Hg3Te2I2 (Pmmn) (no spin) was studied in r2SCAN+rVV10, where its ρ_calc equals 7.32 g/cm3 and its cohesive energy per atom equals 1.72 eV per atom. In experiments on Hg3Te2I2 (monoclinic, C2/c), the density is 7.508 g/cm³ (calculated from X-ray cell). Within DFT-PBEsol, MgZnO2 (magnesium zinc oxide) (#123) (+3% shear strain between [001] and [100]) is found to have a bulk modulus B of 174 GPa. Within r2SCAN+rVV10, Li5CdSnSb (lithium cadmium tin antimonide) (#160) is found to have an atomic volume of 18 A^3/atom. Within DFT-r2SCAN, Cr2CCl2 (R-3m) is found to have a formation energy from the elements of -0.8 eV per atom.